cubic cadmium telluride by LDA (remark: doubtful: it includes the strain energy of another functional's geometry) -> energy relative to wurtzite -4.65 meV/atom
zinc selenide (#194) by PBE -> energy relative to wurtzite 315.1 meV/atom
3C-SiC (F-43m) by rSCAN (remark: doubtful: it includes the strain energy of another functional's geometry) -> energy relative to wurtzite -3.72 meV/atom
rock-salt beryllium oxide by PET-OMAD-S (machine-learned potential) -> energy relative to wurtzite 427.0 meV/atom
zinc-blende boron phosphide (#216) by PBEsol+D3(BJ) -> energy relative to wurtzite -9.40 meV/atom